First-principles data

Compound, Symmetry, Theory, Result
Y2Pt2Pb, P4/mbm, r2SCAN, volume of the conventional unit cell 224.8 Å³; number of formula units Z 2
BaCa2Mg, P4mm, r2SCAN, cell volume V (4 atoms) 170.5 Å³
Dy2RhCu, Fm-3m, r2SCAN, cell volume (16 atoms) 320.8 Å³; volume per atom 20.05 Å³
BCN, P2/m, r2SCAN, cell volume V (Z = 24) 419.8 Å³
Ga3AlN4, I-42m, PBEsol, cell volume V 178.2 Å³; number of atoms in the cell 16
TaRhNi2, P4/mmm, r2SCAN, unit-cell volume (4 atoms) 51.47 Å³; volume per atom 12.87 Å³
SnSi3, Fmm2, GFN1-xTB (tight binding), volume of the conventional unit cell 407.2 Å³; number of atoms in the cell 16
MgAl4SnN6, Cm, PET-OMAD-S (machine-learned potential), volume of the conventional unit cell 276.2 Å³; number of atoms in the cell 24; volume per atom 11.51 Å³
CrRhO4, I4_1md, r²SCAN+U, unit cell volume (24 atoms) 239.8 Å³; volume per atom 9.990 Å³
Cr2PtAu5, I4/mmm, r2SCAN, conventional cell volume 265.8 Å³; number of atoms in the cell 16; volume per atom 16.61 Å³
Hf3Ru2Ir, P4/mmm, PBEsol, unit cell volume 100.2 Å³; number of formula units Z 1; volume per atom 16.70 Å³
NiRuP6, C2/m, r²SCAN+rVV10, volume of the conventional unit cell 492.2 Å³; number of formula units Z 4
TiCo, P-6m2, MEAM (force field), unit cell volume 26.32 Å³; number of formula units Z 1; volume per atom 13.16 Å³
Ba4Sb3, I-43d, MACE-MPA-0 (machine-learned potential), unit-cell volume (28 atoms) 1218 Å³; volume per atom 43.48 Å³
BaCaAg4Sn4, Cmmm, PBEsol, unit cell volume 500.3 Å³; number of formula units Z 2
LaAgO2, P6_3/mmc, SevenNet-l3i5+D3(BJ) (machine-learned potential), unit cell volume (Z = 2) 155.0 Å³
NaAsSe2, R-3m, vdW-DF-cx, "unit-cell volume (hexagonal axes, 12 atoms) 284.5 Å³; volume per atom 23.71 Å³"
EuS2, P2_1/c, PBEsol, unit cell volume 244.9 Å³; number of atoms in the cell 12; volume per atom 20.41 Å³
B2 LuIr, -, LAK, unit-cell volume 38.47 Å³; number of atoms in the cell 2; volume per atom 19.23 Å³
Bi4OTe3IF3, Cm, r²SCAN+rVV10, conventional cell volume 613.7 Å³; number of atoms in the cell 24
KCu4Se3, P4/mmm, PBEsol, conventional cell volume 150.8 Å³; number of atoms in the cell 8
ErCoC2, Amm2, r2SCAN, unit-cell volume (8 atoms) 92.40 Å³
W3Rh5, Amm2, PBEsol, cell volume (Z = 2) 226.6 Å³
Hf3SnO8, P4/mmm, r2SCAN, volume of the unit cell 129.8 Å³; number of atoms in the cell 12; volume per atom 10.81 Å³